First-principles data

compound; symmetry; functional; distance to the convex hull [meV atom⁻¹]; atomisation energy per atom [eV per atom]; electronic DOS g(E_F) [per eV per atom]; Sommerfeld constant without mass enhancement [mJ/(mol K²)]; density [g/cc]; DFT+SOC formation energy [eV per atom]
AlInAu2Ag2Li2; P-4m2; DFT (r2SCAN); 3; 3.11; 0.26; 4.88; 9.68; -0.398
Cs2Pd2ThTe4; C2/m; r²SCAN+rVV10; 50; 4.03; 0.39; 8.28; 6.63; -1.041